{"formula": "RuAg3Cl2F6", "sg": "C2/m", "xc": "r²SCAN shifted to the HSE06 gap", "theoretical onset above band gap [eV]": 0.15, "onset of direct absorption at 10 per μm [eV]": 1.18, "direct absorption at 589 nm [per μm]": 0.070, "efficiency of an ideal solar cell 0.5 μm thick by direct absorption [%]": 23.8}
{"formula": "ZrSe2S", "sg": "P2_1/m", "xc": "r²SCAN+rVV10 shifted to the HSE06 gap", "theoretical onset above band gap [eV]": 0.51, "onset of direct absorption at 10 per μm [eV]": 2.20, "direct absorption at 589 nm [per μm]": 8.0, "efficiency of an ideal solar cell 0.5 μm thick by direct absorption [%]": 18.7}